First-principles data

We ran r2SCAN+rVV10 on Bi2La [I4/mmm] and found that its unit cell volume (Z = 2) is 222.1 Å³ and its volume per atom is 37.02 Å³.
When marcasite-type ruthenium diantimonide [Pnnm] is calculated with TM, the unit cell volume is 125.3 Å³ and the number of formula units Z is 2.